Calculated properties

We ran a thermal average over PBEsol's bands (fitted to HSE06's, with spin-orbit coupling) on HfS2 (space group P-3m1) (carriers: holes) and found that its valence-band conductivity effective mass based on HSE06 bands is 0.615 m₀.